First-principles data

HSE06 predicts that Nb2Ti2CN2 (Imm2) has a unit cell volume of 160.1 Å³ and a number of atoms in the cell of 14.

HSE03 gives FePt2Ni (P4/mmm) a unit cell volume (Z = 1) of 55.19 Å³.

r2SCAN predicts that TaNb3N6 (Pmc21) has a unit cell volume of 199.6 Å³ and a number of formula units Z of 2.

r2SCAN predicts that Cd5STeSe3 (Cm) has a unit cell volume (20 atoms) of 471.3 Å³ and a volume per atom of 23.57 Å³.

r2SCAN predicts that Zr2Se (Cmcm) has a cell volume (12 atoms) of 263.3 Å³.

PBEsol gives CaZn2Al2 (I4/mmm) (remark: doubtful: it relaxed to a cell whose proportions differ from the given one's by over 8%) a unit cell volume of 186.9 Å³ and a number of atoms in the cell of 10.

LDA gives Cs2ZnGe3S8 (P21/c) a cell volume V (56 atoms) of 1413 Å³.

MACE-MPA-0 (machine-learned potential) gives Ti2GeSi3 (Amm2) a cell volume V (12 atoms) of 175.1 Å³.